First-principles data

We ran DFT-r2SCAN on Sc₆Te₃Se₂S [C2/m] and found that its energy above hull is 38 meV/atom, its cohesive energy is 4.87 eV/atom, its states at Fermi level is 0.13 per eV per atom, its unenhanced Sommerfeld coefficient is 3.6 mJ/(mol K²), its density is 5.20 g/cm³ and its formation energy with spin-orbit coupling is -1.617 eV/atom.

When RhMoNbTi [P4mm] is calculated with DFT-r2SCAN, the energy above hull is 53 meV/atom, the cohesive energy is 5.98 eV/atom, the states at Fermi level is 0.39 per eV per atom, the unenhanced Sommerfeld coefficient is 3.68 mJ/(mol K²) and the density is 8.94 g/cm³.

When LaScMg2 [Fm-3m] is calculated with DFT-r2SCAN, the energy above hull is 47 meV/atom, the cohesive energy is 2.91 eV/atom, the states at Fermi level is 1.13 per eV per atom, the unenhanced Sommerfeld coefficient is 10.68 mJ/(mol K²) and the density is 3.54 g/cm³.

We ran DFT-r2SCAN on In₂TaTi₃C₂ [P3m1] and found that its energy above hull is 2 meV/atom, its cohesive energy is 5.99 eV/atom, its states at Fermi level is 0.34 per eV per atom, its unenhanced Sommerfeld coefficient is 6.40 mJ/(mol K²), its density is 7.96 g/cm³ and its formation energy with spin-orbit coupling is -0.736 eV/atom.

Experiment gives Cu2Te (hexagonal, P6/mmm) a density of 7.27 g/cm³. Experiment gives Cu2Te (phase not stated) a cohesive energy of 3.18 eV per atom (heats of formation) and a formation enthalpy of -10 kcal/mol (298 K). When Cu₂Te [C2/m] is calculated with r2SCAN+rVV10, the energy above hull is 12 meV/atom, the cohesive energy is 3.64 eV/atom, the states at Fermi level is 0.23 per eV per atom, the unenhanced Sommerfeld coefficient is 1.62 mJ/(mol K²), the density is 7.53 g/cm³ and the formation energy with spin-orbit coupling is -0.047 eV/atom.

When Zn₄Mg₅ [P6₃/mcm] is calculated with DFT-r2SCAN, the energy above hull is 85 meV/atom, the cohesive energy is 1.63 eV/atom, the states at Fermi level is 0.33 per eV per atom, the unenhanced Sommerfeld coefficient is 6.93 mJ/(mol K²) and the density is 3.87 g/cm³.

When Rh₃CuK₂F₁₂ [C2/m] is calculated with DFT-r2SCAN, the energy above hull is 60 meV/atom, the cohesive energy is 3.84 eV/atom, the states at Fermi level is 0.30 per eV per atom, the unenhanced Sommerfeld coefficient is 12.6 mJ/(mol K²) and the density is 3.97 g/cm³.

When GaPt₃B [P2₁/m] is calculated with DFT-r2SCAN, the energy above hull is 97 meV/atom, the cohesive energy is 5.57 eV/atom, the states at Fermi level is 0.23 per eV per atom, the unenhanced Sommerfeld coefficient is 2.70 mJ/(mol K²), the density is 15.67 g/cm³ and the formation energy with spin-orbit coupling is -0.319 eV/atom.

We ran DFT-r2SCAN on Ta₃Si₂ [P4/mbm] and found that its energy above hull is 44 meV/atom, its cohesive energy is 7.25 eV/atom, its states at Fermi level is 0.57 per eV per atom, its unenhanced Sommerfeld coefficient is 6.75 mJ/(mol K²), its density is 12.74 g/cm³ and its formation energy with spin-orbit coupling is -0.614 eV/atom.

We ran DFT-r2SCAN on Ti₃Zr₄ [P6₃/m] and found that its energy above hull is 49 meV/atom, its cohesive energy is 5.21 eV/atom, its states at Fermi level is 0.97 per eV per atom, its unenhanced Sommerfeld coefficient is 15.96 mJ/(mol K²) and its density is 5.79 g/cm³.

When Ca3MgIn [Cmcm] is calculated with DFT-r2SCAN, the energy above hull is 47 meV/atom, the cohesive energy is 2.37 eV/atom, the states at Fermi level is 0.58 per eV per atom, the unenhanced Sommerfeld coefficient is 6.90 mJ/(mol K²) and the density is 2.70 g/cm³.

When Ti4Ta2C3Sb3 [C2/c] is calculated with DFT-r2SCAN, the energy above hull is 62 meV/atom, the cohesive energy is 6.09 eV/atom, the states at Fermi level is 0.50 per eV per atom, the unenhanced Sommerfeld coefficient is 14.2 mJ/(mol K²), the density is 8.68 g/cm³ and the formation energy with spin-orbit coupling is -0.664 eV/atom.

When SnCoYLa₂ [P4/mmm] is calculated with DFT-r2SCAN, the energy above hull is 58 meV/atom, the cohesive energy is 4.44 eV/atom, the states at Fermi level is 0.51 per eV per atom, the unenhanced Sommerfeld coefficient is 6.05 mJ/(mol K²), the density is 6.39 g/cm³ and the formation energy with spin-orbit coupling is -0.443 eV/atom.

We ran r2SCAN+rVV10 on MnNi₃Se₈ [R3̄m] and found that its energy above hull is 42 meV/atom, its cohesive energy is 3.71 eV/atom, its states at Fermi level is 0.35 per eV per atom, its unenhanced Sommerfeld coefficient is 10.1 mJ/(mol K²) and its density is 6.04 g/cm³.

We ran DFT-r2SCAN on ordered Mn₂CoGe₀.₅Si₀.₅ [P4̄m2] and found that its energy above hull is 106 meV/atom, its cohesive energy is 4.08 eV/atom, its states at Fermi level is 0.24 per eV per atom, its unenhanced Sommerfeld coefficient is 2.24 mJ/(mol K²) and its density is 7.57 g/cm³.

When PtNi₃Ce₂Si₄ [P4̄m2] is calculated with DFT-r2SCAN, the energy above hull is 2 meV/atom, the cohesive energy is 5.53 eV/atom, the states at Fermi level is 0.69 per eV per atom, the unenhanced Sommerfeld coefficient is 16.4 mJ/(mol K²), the density is 8.05 g/cm³ and the formation energy with spin-orbit coupling is -0.912 eV/atom.

We ran DFT-r2SCAN on Ag₂Mg₄La [P4₂/mnm] and found that its energy above hull is 0.0 meV/atom, its cohesive energy is 2.57 eV/atom, its states at Fermi level is 0.48 per eV per atom, its unenhanced Sommerfeld coefficient is 7.91 mJ/(mol K²) and its density is 4.66 g/cm³.

We ran DFT-r2SCAN on In₅Pd₃Mg₂ [Cmc2₁] and found that its energy above hull is 64 meV/atom, its cohesive energy is 3.20 eV/atom, its states at Fermi level is 0.36 per eV per atom, its unenhanced Sommerfeld coefficient is 8.4 mJ/(mol K²) and its density is 7.70 g/cm³.

We ran DFT-r2SCAN on Mg₂ScBa [P4/mmm] and found that its energy above hull is 92 meV/atom, its cohesive energy is 2.35 eV/atom, its states at Fermi level is 0.84 per eV per atom, its unenhanced Sommerfeld coefficient is 7.88 mJ/(mol K²) and its density is 3.11 g/cm³.

When YPdAl [Pnma] is calculated with DFT-r2SCAN, the energy above hull is 0.0 meV/atom, the cohesive energy is 4.85 eV/atom, the states at Fermi level is 0.44 per eV per atom, the unenhanced Sommerfeld coefficient is 3.09 mJ/(mol K²) and the density is 6.21 g/cm³.

When ordered W₀.₇₅Mo₀.₂₅Mn₂ [P3m1] is calculated with DFT-r2SCAN, the energy above hull is 121 meV/atom, the cohesive energy is 4.49 eV/atom, the states at Fermi level is 0.88 per eV per atom, the unenhanced Sommerfeld coefficient is 6.24 mJ/(mol K²), the density is 11.58 g/cm³ and the formation energy with spin-orbit coupling is 0.124 eV/atom.

We ran DFT-r2SCAN on AuGe₂SiP₄ [Fmm2] and found that its energy above hull is 97 meV/atom, its cohesive energy is 3.71 eV/atom, its states at Fermi level is 0.18 per eV per atom, its unenhanced Sommerfeld coefficient is 3.36 mJ/(mol K²), its density is 5.10 g/cm³ and its formation energy with spin-orbit coupling is -0.042 eV/atom.

We ran DFT-r2SCAN on GaCo₂Mg₂ [Immm] and found that its energy above hull is 136 meV/atom, its cohesive energy is 3.15 eV/atom, its states at Fermi level is 0.40 per eV per atom, its unenhanced Sommerfeld coefficient is 4.75 mJ/(mol K²) and its density is 5.09 g/cm³.

We ran DFT-r2SCAN on AmBa₂TeO₆ [R3̄] and found that its energy above hull is 100 meV/atom, its cohesive energy is 5.07 eV/atom, its states at Fermi level is 0.08 per eV per atom, its unenhanced Sommerfeld coefficient is 2.0 mJ/(mol K²), its density is 7.59 g/cm³ and its formation energy with spin-orbit coupling is -2.512 eV/atom.

We ran DFT-r2SCAN on VRhGa [P63/mmc] and found that its energy above hull is 4 meV/atom, its cohesive energy is 4.87 eV/atom, its states at Fermi level is 0.58 per eV per atom, its unenhanced Sommerfeld coefficient is 4.08 mJ/(mol K²) and its density is 8.97 g/cm³.

We ran DFT-r2SCAN on CoZrSi [P4/nmm] and found that its energy above hull is 14 meV/atom, its cohesive energy is 5.83 eV/atom, its states at Fermi level is 0.76 per eV per atom, its unenhanced Sommerfeld coefficient is 5.37 mJ/(mol K²) and its density is 6.60 g/cm³.

When Sn₃In₃Mg [R3̄] is calculated with DFT-r2SCAN, the energy above hull is 120 meV/atom, the cohesive energy is 2.61 eV/atom, the states at Fermi level is 0.48 per eV per atom, the unenhanced Sommerfeld coefficient is 7.91 mJ/(mol K²), the density is 6.65 g/cm³ and the formation energy with spin-orbit coupling is 0.067 eV/atom.

We ran DFT-r2SCAN on La6Ge2C [P21/c] and found that its energy above hull is 16 meV/atom, its cohesive energy is 4.90 eV/atom, its states at Fermi level is 0.50 per eV per atom, its unenhanced Sommerfeld coefficient is 10.71 mJ/(mol K²) and its density is 5.97 g/cm³.

When Al₄ZrSc [F4̄3m] is calculated with DFT-r2SCAN, the energy above hull is 2 meV/atom, the cohesive energy is 4.58 eV/atom, the states at Fermi level is 0.33 per eV per atom, the unenhanced Sommerfeld coefficient is 4.68 mJ/(mol K²) and the density is 3.81 g/cm³.

We ran DFT-r2SCAN on SrNiSn3 [Pmn21] and found that its energy above hull is 46 meV/atom, its cohesive energy is 3.65 eV/atom, its states at Fermi level is 0.35 per eV per atom, its unenhanced Sommerfeld coefficient is 4.15 mJ/(mol K²), its density is 6.74 g/cm³ and its formation energy with spin-orbit coupling is -0.400 eV/atom.

We ran DFT-r2SCAN on YRh2GaGe [I4mm] and found that its energy above hull is 0.0 meV/atom, its cohesive energy is 5.29 eV/atom, its states at Fermi level is 0.36 per eV per atom, its unenhanced Sommerfeld coefficient is 4.20 mJ/(mol K²) and its density is 8.29 g/cm³.

We ran DFT-r2SCAN on Hf2CoIr2CuGa2 [P-4m2] and found that its energy above hull is 61 meV/atom, its cohesive energy is 5.79 eV/atom, its states at Fermi level is 0.40 per eV per atom, its unenhanced Sommerfeld coefficient is 7.60 mJ/(mol K²), its density is 13.81 g/cm³ and its formation energy with spin-orbit coupling is -0.634 eV/atom.